Simulation summary

compound & symmetry & functional & result \\
\hline
NiOZr$_3$ & Cmcm & HISS & unit-cell volume (20 atoms) 317.8 Å³; volume per atom 15.89 Å³ \\
CsPbInCl6 & P312 & AM05 & cell volume (9 atoms) 339.0 Å³ \\
Ge$_2$La$_2$TaZr & Immm & PBEsol & cell volume V 281.1 Å³; number of atoms in the cell 12; volume per atom 23.43 Å³ \\
B$_2$CuO$_6$Si & R-3 & CHGNet 0.3.0 (machine-learned potential) & unit cell volume (hexagonal axes) 253.8 Å³; number of formula units Z 3 \\
AsSY & P4/nmm & r2SCAN & volume of the conventional unit cell (6 atoms) 124.0 Å³; volume per atom 20.67 Å³ \\
SrAu2Si2 & I4/mmm & PET-OMat-S (machine-learned potential) & volume of the unit cell 203.1 Å³; number of atoms in the cell 10; volume per atom 20.31 Å³ \\
CsLu$_7$S$_{11}$ & Cmce & optB86b-vdW & unit cell volume (152 atoms) 3745 Å³ \\
Fe$_3$InIr$_4$ & Pmmm & PBEsol & cell volume V 112.5 Å³; number of atoms in the cell 8 \\
InPd$_{14}$Zr & P4/mmm & r2SCAN & unit cell volume (Z = 1) 247.7 Å³; volume per atom 15.48 Å³ \\
SrCa4La3 & Im-3m & PBEsol & unit-cell volume 625.6 Å³; number of formula units Z 2 \\
Co$_7$Hf$_6$Ta$_4$ & I4/mmm & r2SCAN & volume of the unit cell 549.1 Å³; number of atoms in the cell 34; volume per atom 16.15 Å³ \\
NbW$_2$ & Cmcm & PBEsol & unit cell volume (Z = 4) 194.5 Å³; volume per atom 16.21 Å³ \\